Simulation summary

compound; space group; method; result
Ba2Au3In4Ga; P-4m2; PET-OMat-S (machine-learned potential); "volume of the conventional unit cell (Z = 1) 272.9 Å³; volume per atom 27.29 Å³"
Na2VNO6; R32; PET-OMat-S+D3(BJ) (machine-learned potential); volume of the conventional unit cell (hexagonal axes, 30 atoms) 415.5 Å³
RbKSc2S4; P-6m2; TM; volume of the conventional unit cell (8 atoms) 186.3 Å³
In2BiAs; I-42d; r2SCAN+rVV10; "volume of the conventional unit cell (Z = 4) 521.6 Å³; volume per atom 32.60 Å³"
InGaSe2; R3m; PBE+D3; "volume of the conventional unit cell (hexagonal axes) 327.6 Å³; number of formula units Z 3; volume per atom 27.30 Å³"
Re2Sn2S7Se; P3m1; rVV10; "volume of the conventional unit cell 257.3 Å³; number of atoms in the cell 12"
ThRhP; F-43m; revM06; volume of the conventional unit cell (12 atoms) 261.3 Å³
ZnGeClF3; Pnma; r2SCAN+D4; volume of the conventional unit cell (Z = 4) 407.3 Å³
MgCdAlSi2N5; P21; HSE06; volume of the conventional unit cell (Z = 4) 442.0 Å³
SrIn; I4/mmm; r2SCAN; "volume of the conventional unit cell 527.8 Å³; number of atoms in the cell 16"
Co2Rh; I4/mmm; r2SCAN; "volume of the conventional unit cell (Z = 2) 73.32 Å³; volume per atom 12.22 Å³"
BaCuO2 (barium cuprate); Cmcm; PBE+D3; "volume of the conventional unit cell (Z = 4) 258.1 Å³; volume per atom 16.13 Å³"
Ni3Ge2; Pnma; r2SCAN; "volume of the conventional unit cell (Z = 4) 249.8 Å³; volume per atom 12.49 Å³"
Co2CuAl3; P4/mmm; LDA; "volume of the conventional unit cell 68.26 Å³; number of atoms in the cell 6"
W2RuIr4Cu; P3m1; PBEsol; "volume of the conventional unit cell 112.8 Å³; number of atoms in the cell 8"
SrCu2Te2; Fmmm; optPBE-vdW; "volume of the conventional unit cell 502.6 Å³; number of formula units Z 4"